First-principles data

compound; symmetry; method; mean formation energy of a set of vacancies [eV]
La3Ge5; P-62c; r²SCAN; 1.33